formula	symmetry	system	method	remark	result
triclinic bismuth tantalate	-	Ru_Ta (site 1 of 2), 1 of 4 replaced	mTASK	doubtful: differences from other cells or methods may come from unequal k-meshes, smearings or other settings	largest spin moment on one atom 2.105 μB
tetragonal CaCo4P2	P4_2/mnm, tetragonal	-	DFT-r2SCAN	-	resistivity times mean free path along worst axis 39.0 ×10⁻¹⁶ Ω m²
trigonal Cs3AgMn2Br9	P-3m1, trigonal	-	DFT-HSE06	-	sizes of the largest moments within atomic spheres (Mn) 4.42 μB; sizes of the largest moments within atomic spheres (Ag) 0.13 μB
monoclinic La2Ti4O11	C2/c, monoclinic	mobile electrons	r2SCAN + spin-orbit coupling	The electrons are so heavy that they may hop rather than move in bands, which the calculation assumes	Seebeck coefficient at 900 K (doping 1e+18 per cm³) -813 μV/K; Seebeck coefficient at 900 K (doping 1e+19 per cm³) -614 μV/K; Seebeck coefficient at 900 K (doping 1e+20 per cm³) -416 μV/K; Seebeck coefficient at 900 K (doping 1e+21 per cm³) -216 μV/K
orthorhombic Ba2Ir4Si5	Cmcm, orthorhombic	-	DFT-r2SCAN	-	field gradient Vzz (Ba) 17.7 ×10²¹ V/m²; field gradient's asymmetry (Ba) 0.16; quadrupole coupling size (Ba) 101 MHz; highest NQR line (Ba) 50.8 MHz
tetragonal Al5P2AsN2	I-4m2, tetragonal	-	PET-MAD-S 1.6 (machine-learned potential)	-	shear modulus (Hill average) 63.63 GPa; Young's modulus (Hill average) 161.9 GPa; elastic constant C11 210.1 GPa; elastic constant C12 67.66 GPa; elastic constant C13 91.99 GPa; elastic constant C33 150.7 GPa
ZrTi4N	C2/c	-	DFT-PBEsol	-	net moment 0.00 μB per atom
tetragonal NaGdTe4	P4/nbm, tetragonal	-	r2SCAN+rVV10	-	hole mass (in the ab plane) 0.31 m_e; hole mass (along c) 8.6 m_e
orthorhombic CsAuTe	Pmma, orthorhombic	-	r2SCAN+rVV10	-	shear modulus 7.4 GPa; Young's modulus 19.3 GPa; Poisson ratio 0.31; density 6.51 g/cm³; hydrostatic bulk modulus 16.8 GPa; universal anisotropy index 1.1
tetragonal MgZr5Ru4	P4/mmm, tetragonal	-	DFT-r2SCAN	-	shear modulus 68.6 GPa; Young's modulus 176 GPa; Poisson ratio 0.28; density 8.09 g/cm³; hydrostatic bulk modulus 127 GPa
MgAl2O4	Cmcm	Ni substituting for Al, 1 in 20	TM	doubtful: it includes the strain energy of another functional's geometry	substitution energy 5.68 eV
NaTlMnCl5	C2/c	-	r2SCAN+U+rVV10	-	field gradient Vzz (Mn) 2.41 ×10²¹ V/m²; field gradient's asymmetry (Mn) 0.02; quadrupole coupling size (Mn) 19.2 MHz; highest NQR line (Mn) 5.77 MHz
rhombohedral Mg2P2Se6	R-3, rhombohedral	300 K	r2SCAN+rVV10	-	frequency below which heat is carried in 100 nm grains (50%) 52 cm-1; frequency below which heat is carried in 100 nm grains (90%) 105 cm-1
rhombohedral InTiSe2	R-3m, rhombohedral	-	DFT-r2SCAN	-	resistivity times mean free path along worst axis 44.4 ×10⁻¹⁶ Ω m²; spin polarisation of current 9 %
triclinic C20H18N2O6	P-1, triclinic	-	r2SCAN+rVV10	-	energy above hull 222 meV/atom; cohesive energy 5.11 eV/atom; density 1.56 g/cm³
orthorhombic TiNbCN	Pmma, orthorhombic	-	DFT-PBEsol	without LO-TO splitting	top optical phonon 773 cm⁻¹